First-principles data

| crystal | symmetry | system | method | remark | result | lab value |
|---|---|---|---|---|---|---|
| Ag2Rh3O8 | C2/m, monoclinic | - | DFT (r2SCAN) | - | electric field gradient Vzz at Ag 4.81 ×10²¹ V/m²; electric field gradient asymmetry η at the silver nucleus 0.51 | - |
| Cd2Ru(CN)6 | P-31m, trigonal | - | DFT (r2SCAN) | without LO-TO splitting | maximum zone-center phonon frequency (no LO-TO splitting) 2167 1/cm | - |
| K2PaUS6 | P4/mmm, tetragonal | - | r²SCAN+rVV10 | - | mh (∥ ab) 0.57 m0; c-axis hole mass mh,c 0.74 m0 | - |
| MnZrTe4 | P2/m, monoclinic | - | r²SCAN+rVV10 | - | Fermi-level density of states g(EF) in the presence of SOC 0.43 per eV per atom | - |
| Sc3As2Se | Immm, orthorhombic | - | DFT (r2SCAN) | - | intrinsic resistivity at 300 K 17.0 μΩ-cm | - |
| Sr9Cr5O18 | Cmc21 | - | r²SCAN+U | - | 44 component of the elastic stiffness tensor in Voigt notation 77.9 GPa; 55 component of the elastic stiffness tensor in Voigt notation 62.1 GPa; 66 component of the elastic stiffness tensor in Voigt notation 61.3 GPa | - |
| HfMn6Co6 | Immm | - | r²SCAN+SOC | - | spin magnetization 2.07 T | - |
| Ca19In8N7 (111) | Fm-3m, cubic | N-terminated, with Ca6In3 beneath | DFT (r2SCAN) | - | WF 2.94 eV | - |
| P42/mnm IrO2(110) on Pnnm PtO2(110) | - | - | r²SCAN+rVV10 | - | shortest distance across the interface 1.97 Å; potential step due to the interface dipole -0.960 eV | - |
| In4AsPBi2 | I-4 | -0.75% biaxial strain in the (001) plane | PET-MAD-S 1.6 (machine-learned potential) | - | lowest ω_opt(Γ) (< 0 if imaginary) 37.49 1/cm | - |
| PdAg | Fd-3m, cubic | - | rSCAN | doubtful: it includes the strain energy of another functional's geometry | E_form -0.08 eV per atom | - |
| TiSi2C3 | I-4m2, tetragonal | - | DFT (PBEsol) | - | E_form -0.11 eV per atom | - |
| chalcopyrite CuGaS2 | - | - | r²SCAN, of the electrons alone, at long wavelengths | - | optical birefringence 0.010; refraction index 2.724 | size of the birefringence = 0.0057 (ne < no), refractive index = 2.67 (chalcopyrite) |
| FeCo2Pt | I-4m2 | - | hybrid DFT (HSE06) | - | net magnetic moment μ 1.83 μ_B/atom | - |
| Y3AlO | Pm-3m, cubic | - | MACE-MPA-0 (machine-learned potential) | - | compression modulus 74 GPa | - |
| Mg6GaO8 | Fm-3m, cubic | neutral vacant magnesium site (VMg), 30-atom cell | DFT (LDA) | - | electronic DOS in a window of about ±0.4 eV centered on the Fermi energy 0.751 states/eV per atom | - |